| formula | symmetry | method | result |
|---|---|---|---|
| Sc$_2$CrAuC | P4/mmm | DFT (r2SCAN) | magnitude of the Cr quadrupole coupling constant 55.2 MHz; highest zero-field quadrupole resonance frequency of the Cr nuclei 27.6 MHz; principal EFG component V$_{zz}$ at the C site -2.16 ×10²¹ V/m²; η of the EFG at C 0.00 |
| Zr$_3$Rh$_2$PdZnAl$_2$ | Amm2 | DFT (r2SCAN) | magnitude of the Al quadrupole coupling constant 3.63 MHz; highest zero-field quadrupole resonance frequency of the Al nuclei 1.05 MHz |
| Mn2CrVSe6 | R3 | DFT (r2SCAN) | magnitude of the V quadrupole coupling constant 1.03 MHz; highest zero-field quadrupole resonance frequency of the V nuclei 0.221 MHz |
| Ta$_2$NbZn | P4/mmm | DFT (r2SCAN) | magnitude of the Nb quadrupole coupling constant 39.2 MHz; highest zero-field quadrupole resonance frequency of the Nb nuclei 6.54 MHz; principal EFG component V$_{zz}$ at the Zn site -2.69 ×10²¹ V/m²; η of the EFG at Zn 0.00; magnitude of the Zn quadrupole coupling constant 7.95 MHz; highest zero-field quadrupole resonance frequency of the Zn nuclei 2.38 MHz |
| Ba3In2Ga2Ge4 | P-3m1 | DFT (r2SCAN) | magnitude of the Ga quadrupole coupling constant 3.84 MHz; highest zero-field quadrupole resonance frequency of the Ga nuclei 1.92 MHz |
| Sc$_4$MgPdZn$_2$ | R$\bar{3}$m | DFT (r2SCAN) | magnitude of the Pd quadrupole coupling constant 84.5 MHz; highest zero-field quadrupole resonance frequency of the Pd nuclei 25.4 MHz; principal EFG component V$_{zz}$ at the Zn site 1.40 ×10²¹ V/m²; η of the EFG at Zn 0.00; magnitude of the Zn quadrupole coupling constant 4.14 MHz; highest zero-field quadrupole resonance frequency of the Zn nuclei 1.24 MHz |
| CaPuGe$_2$O$_7$ | C2 | r²SCAN+U | magnitude of the Ge quadrupole coupling constant 26.0 MHz; highest zero-field quadrupole resonance frequency of the Ge nuclei 4.30 MHz |
| SrPdZn$_2$ | R$\bar{3}$m | DFT (r2SCAN) | magnitude of the Pd quadrupole coupling constant 88.0 MHz; highest zero-field quadrupole resonance frequency of the Pd nuclei 26.4 MHz; principal EFG component V$_{zz}$ at the Zn site 8.73 ×10²¹ V/m²; η of the EFG at Zn 0.00; magnitude of the Zn quadrupole coupling constant 25.7 MHz; highest zero-field quadrupole resonance frequency of the Zn nuclei 7.72 MHz |
| PdAu$_3$Al | C2/m | DFT (r2SCAN) | magnitude of the Al quadrupole coupling constant 6.26 MHz; highest zero-field quadrupole resonance frequency of the Al nuclei 1.74 MHz |
| ZrPt$_6$Zn | P4/mmm | DFT (r2SCAN) | magnitude of the Zn quadrupole coupling constant 1.30 MHz; highest zero-field quadrupole resonance frequency of the Zn nuclei 0.390 MHz |
| Pd2CuGe | Cmcm | DFT (r2SCAN) | magnitude of the Cu quadrupole coupling constant 12.8 MHz; highest zero-field quadrupole resonance frequency of the Cu nuclei 6.58 MHz; principal EFG component V$_{zz}$ at the Ge site 8.95 ×10²¹ V/m²; η of the EFG at Ge 0.03; magnitude of the Ge quadrupole coupling constant 42.4 MHz; highest zero-field quadrupole resonance frequency of the Ge nuclei 7.07 MHz |
| RbLaNb$_2$O$_7$ | Imma | DFT (r2SCAN) | magnitude of the La quadrupole coupling constant 50.6 MHz; highest zero-field quadrupole resonance frequency of the La nuclei 10.0 MHz; principal EFG component V$_{zz}$ at the Nb site -3.00 ×10²¹ V/m²; η of the EFG at Nb 0.51; magnitude of the Nb quadrupole coupling constant 23.2 MHz; highest zero-field quadrupole resonance frequency of the Nb nuclei 3.79 MHz |
| Ca5Al2Bi | I4/mcm | DFT (r2SCAN) | magnitude of the Bi quadrupole coupling constant 25.1 MHz; highest zero-field quadrupole resonance frequency of the Bi nuclei 4.19 MHz |
| EuMg$_2$Sb$_2$ | P$\bar{3}$m1 | r²SCAN+rVV10 | magnitude of the Mg quadrupole coupling constant 0.200 MHz; highest zero-field quadrupole resonance frequency of the Mg nuclei 0.060 MHz; principal EFG component V$_{zz}$ at the Sb site 0.23 ×10²¹ V/m²; η of the EFG at Sb 0.00; magnitude of the Sb quadrupole coupling constant 3.00 MHz; highest zero-field quadrupole resonance frequency of the Sb nuclei 0.901 MHz |
| BaSr$_2$Mg$_3$ | P4/mmm | DFT (r2SCAN) | magnitude of the Sr quadrupole coupling constant 5.73 MHz; highest zero-field quadrupole resonance frequency of the Sr nuclei 0.955 MHz |
| MgTaMn4 | F-43m | DFT (r2SCAN) | magnitude of the Ta quadrupole coupling constant 467 MHz; highest zero-field quadrupole resonance frequency of the Ta nuclei 100 MHz; principal EFG component V$_{zz}$ at the Mn site -3.33 ×10²¹ V/m²; η of the EFG at Mn 0.59; magnitude of the Mn quadrupole coupling constant 26.6 MHz; highest zero-field quadrupole resonance frequency of the Mn nuclei 7.52 MHz |
| Hf$_2$ZrNiPd$_3$As$_4$ | Pm | DFT (r2SCAN) | magnitude of the Ni quadrupole coupling constant 14.9 MHz; highest zero-field quadrupole resonance frequency of the Ni nuclei 7.64 MHz |
| Ta$_2$V$_3$Rh | P6$_3$/mmc | DFT (r2SCAN) | magnitude of the V quadrupole coupling constant 3.53 MHz; highest zero-field quadrupole resonance frequency of the V nuclei 0.754 MHz; principal EFG component V$_{zz}$ at the Rh site -3.18 ×10²¹ V/m²; η of the EFG at Rh 0.00 |
| CaEu2AsBr3 | P4/mmm | r²SCAN+rVV10 | magnitude of the Eu quadrupole coupling constant 382 MHz; highest zero-field quadrupole resonance frequency of the Eu nuclei 114 MHz; principal EFG component V$_{zz}$ at the As site 3.81 ×10²¹ V/m²; η of the EFG at As 0.00; magnitude of the As quadrupole coupling constant 28.7 MHz; highest zero-field quadrupole resonance frequency of the As nuclei 14.3 MHz |
| BaCaRhIn$_2$ | P4/mmm | DFT (r2SCAN) | magnitude of the In quadrupole coupling constant 491 MHz; highest zero-field quadrupole resonance frequency of the In nuclei 77.8 MHz |
| BiMgGa$_2$O$_6$ | C2/c | DFT (r2SCAN) | magnitude of the Mg quadrupole coupling constant 5.92 MHz; highest zero-field quadrupole resonance frequency of the Mg nuclei 1.58 MHz; principal EFG component V$_{zz}$ at the Ga site -3.68 ×10²¹ V/m²; η of the EFG at Ga 0.87; magnitude of the Ga quadrupole coupling constant 15.2 MHz; highest zero-field quadrupole resonance frequency of the Ga nuclei 8.50 MHz |
| Zr$_2$TiNiPd$_3$As$_4$ | Pm | DFT (r2SCAN) | magnitude of the Ni quadrupole coupling constant 9.72 MHz; highest zero-field quadrupole resonance frequency of the Ni nuclei 4.99 MHz |
| LiCm$_2$RuO$_6$ | P2$_1$/c | DFT (r2SCAN) | magnitude of the Ru quadrupole coupling constant 17.5 MHz; highest zero-field quadrupole resonance frequency of the Ru nuclei 5.06 MHz |
| C$_{11}$H$_6$ClN$_4$O$_3$Re | P$\bar{1}$ | r²SCAN+rVV10 | magnitude of the Cl quadrupole coupling constant 26.7 MHz; highest zero-field quadrupole resonance frequency of the Cl nuclei 13.4 MHz |
| CaCuO2 | P4/mmm | DFT (r2SCAN) | magnitude of the Cu quadrupole coupling constant 2.21 MHz; highest zero-field quadrupole resonance frequency of the Cu nuclei 1.10 MHz; principal EFG component V$_{zz}$ at the O site 11.6 ×10²¹ V/m²; η of the EFG at O 0.39; magnitude of the O quadrupole coupling constant 7.20 MHz; highest zero-field quadrupole resonance frequency of the O nuclei 2.10 MHz |
| Ti2PdN | P63/mmc | DFT (r2SCAN) | magnitude of the N quadrupole coupling constant 0.023 MHz; highest zero-field quadrupole resonance frequency of the N nuclei 0.017 MHz |
| Cs$_2$Ga$_2$Sb$_2$O$_7$ | P$\bar{3}$m1 | DFT (r2SCAN) | magnitude of the Ga quadrupole coupling constant 8.20 MHz; highest zero-field quadrupole resonance frequency of the Ga nuclei 4.10 MHz; principal EFG component V$_{zz}$ at the Sb site -32.5 ×10²¹ V/m²; η of the EFG at Sb 0.00; magnitude of the Sb quadrupole coupling constant 426 MHz; highest zero-field quadrupole resonance frequency of the Sb nuclei 128 MHz |
| Cs2ZnPo2 | Ibam | r²SCAN+rVV10 | magnitude of the Zn quadrupole coupling constant 2.29 MHz; highest zero-field quadrupole resonance frequency of the Zn nuclei 0.633 MHz; principal EFG component V$_{zz}$ at the Po site -49.0 ×10²¹ V/m²; η of the EFG at Po 0.22 |
| MnPtAl | P63/mmc | DFT (r2SCAN) | magnitude of the Al quadrupole coupling constant 11.3 MHz; highest zero-field quadrupole resonance frequency of the Al nuclei 3.40 MHz |
| Na$_4$NiMn$_3$S$_8$ | R$\bar{3}$m | DFT (r2SCAN) | magnitude of the Mn quadrupole coupling constant 7.80 MHz; highest zero-field quadrupole resonance frequency of the Mn nuclei 2.07 MHz |
| Pd$_2$CuAu | P4/mmm | DFT (r2SCAN) | magnitude of the Cu quadrupole coupling constant 0.331 MHz; highest zero-field quadrupole resonance frequency of the Cu nuclei 0.166 MHz |
| LiMo$_2$O$_5$(AsO$_4$) | Pmmn | DFT (r2SCAN) | magnitude of the Mo quadrupole coupling constant 3.95 MHz; highest zero-field quadrupole resonance frequency of the Mo nuclei 1.18 MHz; principal EFG component V$_{zz}$ at the As site -5.47 ×10²¹ V/m²; η of the EFG at As 0.92; magnitude of the As quadrupole coupling constant 41.1 MHz; highest zero-field quadrupole resonance frequency of the As nuclei 23.3 MHz |